MnLa6Sb15 in Imm2 by r2SCAN+rVV10 → average volume per atom 30 A^3/atom
Ta8Ru in I4/mmm by OFR2 → calculated E_g 0.0 eV
Zn5AgTi4 in P4/mmm by r2SCAN meta-GGA → Ti 3d orbital occupancy per atom 3.2, normalized first moment of the occupied Ti 3d projected density of states about E_F -1.46 eV, Ag 4d orbital occupancy per atom 9.9, normalized first moment of the occupied Ag 4d projected density of states about E_F -5.20 eV, Zn 3d orbital occupancy per atom 9.9, normalized first moment of the occupied Zn 3d projected density of states about E_F -7.31 eV
Sr2Ca2CoFe3O12 in Pm by r2SCAN+U → N_4d(E_F) of Sr in states/(eV·Sr atom) 0.003, N_3d(E_F) of Ca in states/(eV·Ca atom) 0.005, N_3d(E_F) of Co in states/(eV·Co atom) 0.15, N_3d(E_F) of Fe in states/(eV·Fe atom) 0.13, N_2p(E_F) of O in states/(eV·O atom) 0.16
Mg2CaSbN in P4/mmm by r2SCAN shifted to the HSE06 gap → RI at 589 nm (polarization ⊥ c) 3.27, n_c(589 nm) 3.59
C9H15N5O3 in P-1 by r2SCAN+rVV10 → distance to the convex hull 216 meV/atom, atomization energy per atom 4.53 eV atom⁻¹, ρ_calc 1.58 g/cm³
VC2O6 in P-1 by HSE06 hybrid DFT → calculated single-layer band gap 2.76 eV
FrBaSbS4 in P21/m by r2SCAN+rVV10 → average volume per atom 33 A^3/atom